DFT results

When interstitial P in Mn3C2 in R-3c is calculated with r2SCAN, the change in total magnetization of the cell upon insertion of one P atom is -1.46 Bohr magnetons.